Calculated properties

Within r²SCAN, LaTiTaO<sub>6</sub> [P-31c] (+1% biaxial strain in the (0001) plane, other dimensions held) (remark: without LO-TO splitting) is found to have a top optical phonon of 742 cm-1.